Simulation summary

1. body-centered cubic Li, at 1 GPa: r²SCAN DOS within ~0.2 eV of E<sub>F</sub> 0.430 states/eV per atom, Fermi velocity averaged over the Fermi surface 9.281 10⁵ m/s
2. MoNbRu<sub>6</sub> (P-6m2, No. 187): SCAN DOS within ~0.2 eV of E<sub>F</sub> 1.199 states/eV per atom
3. AlAsGaN (Pmm2, No. 25): AM05 DOS within ~0.2 eV of E<sub>F</sub> 0.160 states/eV per atom, Fermi velocity averaged over the Fermi surface 4.505 10⁵ m/s, direction-averaged ω<sub>p</sub> 2.569 eV, mean ρ<sub>0</sub> × λ over crystal directions 35.99 10⁻¹⁶ Ω m²
4. C54-Si<sub>2</sub>Ti, uniaxial strain ε = +1.5% along [010]: WC DOS within ~0.2 eV of E<sub>F</sub> 0.367 states/eV per atom